Computed values

- orthorhombic MnCoAs (Pnma): DFT (r2SCAN) formation energy -0.3 eV per atom
- TaGe2(10-10)/monoclinic HfO2(10-1) interface: r²SCAN+rVV10 (remark: this method failed a lab check: work of separation) work of separation 1.89 J/m²
- rhombohedral TlAg2MnBr6 (R3): r²SCAN+U+rVV10 band centre from the Fermi level (filled shells, Mn 3d) -3.66 eV, electrons per atom (filled shells, Br 4p) 5.5, band centre from the Fermi level (filled shells, Br 4p) -2.45 eV
- orthorhombic Sc4SeS3(110) slab (Cmmm), outermost layer a half layer of SeS, subsurface 2 Sc: DFT (r2SCAN) surface energy 1.2 J/m²
- monoclinic Hg2Br3F (C2/m): r²SCAN+rVV10 shear modulus 5.1 GPa, Young's modulus 13.1 GPa, Poisson ratio 0.29, density 6.18 g/cm³, hydrostatic bulk modulus 7.9 GPa, universal anisotropy index 2.2
- Ru10CuRh5Pt4 (Pm), close pair: hybrid DFT (HSE06) (remark: doubtful: it includes the strain energy of another functional's geometry) interaction energy of the pair (negative for attraction) 0.148 eV
- hexagonal SrRh3Si2 (P6/mmm): DFT (r2SCAN) (remark: metallic, and in good metals electrons carry most of the heat) bulk over shear modulus 1.81, longitudinal sound speed 6.05 km/s, transverse sound speed 3.41 km/s, mean sound speed 3.80 km/s, Debye temperature 443 K, minimum lattice thermal conductivity 1.1 W/(m K)
- monoclinic K3BAs2 (C2/c), n-type conduction: HSE06+SOC Seebeck coefficient at 300 K (doping 1e+18 per cm³) -499 μV/K, Seebeck coefficient at 300 K (doping 1e+19 per cm³) -310 μV/K, Seebeck coefficient at 300 K (doping 1e+20 per cm³) -160 μV/K, Seebeck coefficient at 300 K (doping 1e+21 per cm³) -49 μV/K
- orthorhombic Y3GaSi3 (Imm2): DFT (r2SCAN) permittivity at 633 nm (ε1) 8.8, permittivity at 633 nm (ε2) 21
- tetragonal Mn2NiIr (I-4m2): DFT (r2SCAN) colour CIELAB (L*) 83, colour CIELAB (a*) 2, colour CIELAB (b*) 1, colour CIELAB (C*) 2
- hexagonal CaRh6Ge4 (P-6m2): DFT (r2SCAN) resistivity times mean free path along worst axis 23.3 ×10⁻¹⁶ Ω m²
- Ca2NiSi2 (C2/m): DFT (r2SCAN) (remark: metallic, and in good metals electrons carry most of the heat) bulk over shear modulus 1.87, longitudinal sound speed 5.96 km/s, transverse sound speed 3.33 km/s, mean sound speed 3.71 km/s, Debye temperature 401 K, minimum lattice thermal conductivity 0.93 W/(m K)
- monoclinic Tl2UGeTe4 (P2/m): r²SCAN+rVV10 hole mass (along b) 0.39 m_e
- MgPdF6(01-12)/trigonal SiO2(10-10) interface: r²SCAN+rVV10 with HSE06 band edges valence offset (film less substrate) -0.968 eV
- monoclinic Co(VO)2(PO4)2 (P2_1/c), at T = 600 K: r²SCAN+U frequency below which heat is carried in 100 nm grains (50%) 79 cm-1, frequency below which heat is carried in 100 nm grains (90%) 608 cm-1
- monoclinic Sn4SiTe6 (Cc): r²SCAN+SOC r2SCAN gap with the coupling 0.59 eV
- orthorhombic TiCr2Si6 (C222): DFT (r2SCAN) states at the Fermi level 0.25 per eV per atom
- cubic Mg3HgTe4 (P-43m): DD-r²SCANH with spin-orbit coupling computed band gap 2.1 eV
- rhombohedral Ca2Ni6SnC (R-3m), biaxially strained by +2.4% in the (0001) plane: DFT (r2SCAN) lattice constant a 5.473 Å, lattice constant c 17.75 Å, density 6.090 g/cm³, mean distance to the nearest neighbour 2.171 Å, shortest distance from C to its first shell of neighbours 1.903 Å, longest distance from C to its first shell of neighbours 1.903 Å
- Ba2AuGa3Sn4 (P-4m2): DFT (r2SCAN) mean Bader basin volume (Ba) 28.1 Å³, mean Bader basin volume (Au) 28.2 Å³, mean Bader basin volume (Ga) 22.8 Å³, mean Bader basin volume (Sn) 29.3 Å³
- orthorhombic CsMgNpTe3 (Cmcm): r²SCAN+rVV10 electron density of states mass 4.1 m_e, effective density of conduction states at 300 K 2.1e+20 per cm³, distance to the next conduction band of its spin 0.00 eV, distance to the conduction bottom of the other spin 0.42 eV, hole mass 0.71 m_e, hole density of states mass 1.5 m_e
- orthorhombic BaCaZnSb2 (Cmc2_1): AK13 hole mass (harmonic mean over directions) 0.463 m_e
- tetragonal Ba2SrNAs (P4/mmm): DFT (LDA) lowest optical phonon at the zone centre (negative if imaginary) -97.50 cm⁻¹
- rhombohedral In4Al4PAs7 (R3m), Va_Al^{×} (site 3 of 4), 48-atom supercell: hybrid DFT (HSE06) computed widest gap near the Fermi level 0.287 eV, computed gap between filled and empty levels 0.000 eV, largest spin moment on one atom 0.075 μB
- cubic IrSn2 (Fm-3m): DFT (r2SCAN) superconducting gap 0.097 meV, London penetration depth 40 nm, coherence length 1200 nm, Sommerfeld coefficient with phonon enhancement 4.2 mJ/(K² mol of formula units), states of both spins at Fermi level 0.41 per eV per atom, plasma energy 6.0 eV
- tetragonal La5Ir2Ag (I4/mcm): DFT (r2SCAN) mean Bader charge (La) 1.13 e, mean Bader charge (Ir) -2.04 e, mean Bader charge (Ag) -1.56 e
- orthorhombic NaBC4O8 (Cmcm): r²SCAN shifted to the HSE06 gap refractive index at long wavelengths 1.57, electronic permittivity 2.47, refractive index at 589 nm 1.59, birefringence at long wavelengths 0.268, birefringence at 589 nm 0.284, Abbe number 50
- monoclinic Mg3RhIn (C2/m): DFT (r2SCAN) unscreened plasma energy of free electrons 4.18 eV, least unscreened plasma energy over polarisations 3.59 eV, lowest plasmon 11.59 eV, plasmonic quality −ε1/ε2 at 633 nm 0.16, sunlight absorbed by an opaque piece 37 %, daylight through a 10 nm film 25 %
- monoclinic Ti2V2C3 (C2/m): DFT (r2SCAN) elastic constant (C46) 3.2 GPa
- YRhO3 (Pnma), (100) surface, ending in 2 O over Y: DFT (r2SCAN) computed gap at face 0.53 eV
- cubic VMn2Ir (Fm-3m): DFT (r2SCAN) electrons per atom (filled shells, V 3d) 3.9, band centre from the Fermi level (filled shells, V 3d) -1.53 eV, electrons per atom (filled shells, Mn 3d) 5.7, band centre from the Fermi level (filled shells, Mn 3d) -2.31 eV, electrons per atom (filled shells, Ir 5d) 8.1, band centre from the Fermi level (filled shells, Ir 5d) -2.91 eV
- triclinic K2SnSe3(010) slab (P-1), outermost layer K, subsurface Se, from the bulk band edges: hybrid DFT (HSE06) surface ionization energy 4.8 eV